Co$_{3}$IrSb$_{4}$Se$_{3}$Te [R3] by optB88-vdW+U (remark: doubtful: it includes the strain energy of another functional's geometry) -> energy of mixing from Ir4Sb4TeSe3 and Co4Sb4TeSe3 in the R3 structure -0.918 meV/atom